DFT results

When LaNaO4V in I4mm is calculated with r²SCAN+U, the magnetic moment is 0.00 μB/atom. We ran r²SCAN+rVV10 on CsScTe2 in P63/mmc and found that its magnetic moment is 0.00 μB/atom.